[r2SCAN+rVV10] hexagonal Sc3Be2Si2As (P-6m2): unit-cell volume = 132.1 Å³, number of atoms in the cell = 8
[DFT-HSE06] Gd2TiO5 (C2/c): conventional cell volume (32 atoms) = 412.8 Å³
[DFT (LDA)] rhombohedral gallium oxide (R-3): unit cell volume (hexagonal axes) = 305.5 Å³, number of atoms in the cell = 30
[PET-OMAD-S+D3(BJ) (machine-learned potential)] aluminum arsenide: unit-cell volume (Z = 4) = 178.0 Å³, volume per atom = 22.25 Å³
[PBE+D3(BJ)] monoclinic Zr2SeTe3 (Pm): conventional cell volume = 339.2 Å³, number of formula units Z = 2
[DFT-r2SCAN] monoclinic Ba2LaZrO6 (C2/m): unit cell volume (20 atoms) = 336.8 Å³
[r2SCANh] monoclinic HfMoSb4 (Cm): unit cell volume = 274.6 Å³, number of atoms in the cell = 12
[DFT-r2SCAN] Hf4Nb4ZnIn (Cmmm): unit cell volume (Z = 2) = 391.7 Å³
[DFT-r2SCAN] rhombohedral ordered In0.6Ga0.2Al0.2Sb (R3m): unit-cell volume (hexagonal axes) = 982.4 Å³, number of atoms in the cell = 30
[MACE-MPA-0+D3(BJ) (machine-learned potential)] orthorhombic SnSiO4 (Pmn21): unit cell volume = 120.7 Å³, number of formula units Z = 2, volume per atom = 10.06 Å³
[DFT (LDA)] cubic potassium zinc fluoride: volume of the conventional unit cell = 63.49 Å³, number of formula units Z = 1
[DFT-PBEsol] cubic MgCu2Sn (Fm-3m): volume of the conventional unit cell = 252.1 Å³, number of atoms in the cell = 16, volume per atom = 15.76 Å³
[DFT-PBEsol] rhombohedral bismuth selenide (R-3): conventional cell volume (hexagonal axes) = 941.3 Å³, number of atoms in the cell = 30
[PBE0] Cr (Im-3m): cell volume V (2 atoms) = 28.32 Å³, volume per atom = 14.16 Å³
[mBEEF] MgBeSn2P4 (I-4): unit cell volume = 356.2 Å³, number of formula units Z = 2, volume per atom = 22.26 Å³
[r2SCAN+D3(BJ)] HfZr3S8 (R-3m): unit-cell volume (hexagonal axes) = 831.1 Å³, number of formula units Z = 3